DFT results

## CaCl3F12 in R3c
DFT-r2SCAN results
mean Bader basin volume (Ca): 12.0 Å³
mean Bader basin volume (Cl): 15.0 Å³
mean Bader basin volume (F): 16.1 Å³

## CsBa2(N3)5 in Pnma
DFT-r2SCAN results
mean Bader basin volume (Cs): 35.9 Å³
mean Bader basin volume (Ba): 24.8 Å³
mean Bader basin volume (N): 14.9 Å³

## V$_5$Mo$_4$Ru in P4/mmm, no. 123
DFT-r2SCAN results
mean Bader basin volume (V): 10.4 Å³
mean Bader basin volume (Mo): 17.6 Å³
mean Bader basin volume (Ru): 18.5 Å³

## Sr$_2$Cr$_2$O$_5$N in P4/mmm, no. 123
r2SCAN+U results
mean Bader basin volume (Sr): 14.7 Å³
mean Bader basin volume (Cr): 6.7 Å³
mean Bader basin volume (O): 11.6 Å³
mean Bader basin volume (N): 11.2 Å³

## V$_2$MnAl in Immm, no. 71
DFT-r2SCAN results
mean Bader basin volume (V): 12.7 Å³
mean Bader basin volume (Mn): 16.4 Å³
mean Bader basin volume (Al): 12.8 Å³

## Sr$_2$RuAgN in P4/mmm, no. 123
DFT-r2SCAN results
mean Bader basin volume (Sr): 19.0 Å³
mean Bader basin volume (Ru): 26.9 Å³
mean Bader basin volume (Ag): 33.2 Å³
mean Bader basin volume (N): 13.4 Å³

## ordered Mg$_{0.5}$Zn$_{0.5}$Se in P$\bar{4}$m2, no. 115
r2SCAN+rVV10 results
mean Bader basin volume (Mg): 6.7 Å³
mean Bader basin volume (Zn): 14.8 Å³
mean Bader basin volume (Se): 37.7 Å³

## MgCdS2 in P4/mmm
DFT-r2SCAN results
mean Bader basin volume (Mg): 6.1 Å³
mean Bader basin volume (Cd): 15.6 Å³
mean Bader basin volume (S): 27.4 Å³

## FrLiMgPo$_2$ in I$\bar{4}$m2, no. 119
r2SCAN+rVV10 results
mean Bader basin volume (Fr): 45.0 Å³
mean Bader basin volume (Li): 4.1 Å³
mean Bader basin volume (Mg): 8.1 Å³
mean Bader basin volume (Po): 61.6 Å³

## CuAlBrCl$_3$ in P1, no. 1
r2SCAN+rVV10 results
mean Bader basin volume (Cu): 15.0 Å³
mean Bader basin volume (Al): 4.8 Å³
mean Bader basin volume (Br): 35.4 Å³
mean Bader basin volume (Cl): 30.7 Å³

## BaCaReN$_3$ in P6$_3$/mmc, no. 194
DFT-r2SCAN results
mean Bader basin volume (Ba): 26.5 Å³
mean Bader basin volume (Ca): 12.7 Å³
mean Bader basin volume (Re): 19.8 Å³
mean Bader basin volume (N): 18.6 Å³

## Ca3Au4In in R-3m
DFT-r2SCAN results
mean Bader basin volume (Ca): 13.1 Å³
mean Bader basin volume (Au): 29.7 Å³
mean Bader basin volume (In): 21.9 Å³

## KFeMo$_2$O$_8$ in P$\bar{3}$m1, no. 164
r2SCAN+U results
mean Bader basin volume (K): 19.3 Å³
mean Bader basin volume (Fe): 7.4 Å³
mean Bader basin volume (Mo): 11.3 Å³
mean Bader basin volume (O): 17.8 Å³

## AmSiF$_7$ in P2$_1$, no. 4
DFT-r2SCAN results
mean Bader basin volume (Am): 17.0 Å³
mean Bader basin volume (Si): 2.3 Å³
mean Bader basin volume (F): 13.7 Å³

## SrYPd2In4 in Amm2
DFT-r2SCAN results
mean Bader basin volume (Sr): 18.7 Å³
mean Bader basin volume (Y): 17.9 Å³
mean Bader basin volume (Pd): 24.1 Å³
mean Bader basin volume (In): 25.2 Å³

## Ca$_8$Ir$_2$Cu in Cm, no. 8
DFT-r2SCAN results
mean Bader basin volume (Ca): 19.3 Å³
mean Bader basin volume (Ir): 59.4 Å³
mean Bader basin volume (Cu): 51.3 Å³

## Sr2Au12Zn5 in R-3m
DFT-r2SCAN results
mean Bader basin volume (Sr): 18.5 Å³
mean Bader basin volume (Au): 21.5 Å³
mean Bader basin volume (Zn): 12.8 Å³

## V$_2$WAl in P4/mmm, no. 123
DFT-r2SCAN results
mean Bader basin volume (V): 12.0 Å³
mean Bader basin volume (W): 20.4 Å³
mean Bader basin volume (Al): 14.0 Å³

## Pd$_8$SiP$_2$ in C2/m, no. 12
DFT-r2SCAN results
mean Bader basin volume (Pd): 15.3 Å³
mean Bader basin volume (Si): 11.0 Å³
mean Bader basin volume (P): 12.5 Å³

## Pd7AlGe2 in I4/mmm
DFT-r2SCAN results
mean Bader basin volume (Pd): 17.5 Å³
mean Bader basin volume (Al): 7.7 Å³
mean Bader basin volume (Ge): 12.8 Å³

## ThPt$_2$ in I4/mmm, no. 139
DFT-r2SCAN results
mean Bader basin volume (Th): 20.2 Å³
mean Bader basin volume (Pt): 21.5 Å³

## Sr$_2$Mg$_3$ZnSn$_4$ in P$\bar{4}$m2, no. 115
DFT-r2SCAN results
mean Bader basin volume (Sr): 22.2 Å³
mean Bader basin volume (Mg): 8.0 Å³
mean Bader basin volume (Zn): 21.6 Å³
mean Bader basin volume (Sn): 45.1 Å³

## ScCoSb in F$\bar{4}$3m, no. 216
DFT-r2SCAN results
mean Bader basin volume (Sc): 11.3 Å³
mean Bader basin volume (Co): 16.8 Å³
mean Bader basin volume (Sb): 28.6 Å³

## ScRhCuIn in F$\bar{4}$3m, no. 216
DFT-r2SCAN results
mean Bader basin volume (Sc): 10.4 Å³
mean Bader basin volume (Rh): 21.6 Å³
mean Bader basin volume (Cu): 15.7 Å³
mean Bader basin volume (In): 17.9 Å³